Computed values

DFT-PBEsol predicts that intermetallic CuMg3Zn2 (space group #38) has a unit cell volume (12 atoms) of 208.8 Å³. revTPSS gives molybdenum nitride (Mo2N) (space group #194) a unit cell volume (6 atoms) of 72.03 Å³. SCAN gives intermetallic BaSrPtGa (space group #160) a unit cell volume (hexagonal axes, Z = 3) of 429.8 Å³. DFT-HSE06 gives B6O23Si7 (space group #46) a unit cell volume (Z = 4) of 3524 Å³. BLYP predicts that alpha-alane (AlH3) has a unit cell volume (hexagonal axes) of 233.3 Å³ and a number of atoms in the cell of 24. DFT-PBEsol predicts that magnesium zinc oxide (MgZnO2) (space group #166) has a unit cell volume (hexagonal axes) of 114.5 Å³ and a number of atoms in the cell of 12. DFT-r2SCAN gives As2B3CuS2 (space group #115) a unit cell volume (8 atoms) of 112.2 Å³. DFT-r2SCAN predicts that intermetallic PtAu3Sn6 (space group #14) has a unit cell volume of 475.6 Å³ and a number of atoms in the cell of 20. DFT-HSE06 predicts that intermetallic BaPtPb3 (space group #107) has a unit cell volume of 298.5 Å³ and a number of formula units Z of 2. AM05 predicts that fcc Pd has a unit cell volume of 57.96 Å³ and a number of atoms in the cell of 4. DFT-r2SCAN gives C2O6Rb2Sr (space group #166) a unit cell volume (hexagonal axes, 33 atoms) of 522.7 Å³. r2SCAN+rVV10 gives thallium copper tin selenide (Tl2Cu2SnSe4) (space group #42) a unit cell volume (Z = 4) of 871.9 Å³. DFT-r2SCAN gives MnB2 (space group R-3m) a unit cell volume (hexagonal axes) of 143.1 Å³ and a number of formula units Z of 6. DFT-PBEsol predicts that MgRh2Ni (space group I-4m2) has a unit cell volume of 105.9 Å³, a number of formula units Z of 2 and a volume per atom of 13.24 Å³. DFT-PBE predicts that CHfNV (space group #123) has a unit cell volume of 43.03 Å³ and a number of formula units Z of 1. DFT-PBEsol predicts that ZrCrIr6 (space group P4/mmm) has a unit cell volume (Z = 1) of 115.1 Å³.